Calculated properties

Crystal; Symmetry; Functional; Result
O4TiV; Cm; r2SCAN+U; "average Ti Bader charge 2.40 e; average V Bader charge 2.23 e; average O Bader charge -1.16 e"
AgMnO8Se2; C2/m; r²SCAN; "average Ag Bader charge 0.82 e; average Mn Bader charge 1.92 e; average Se Bader charge 2.97 e; average O Bader charge -1.08 e"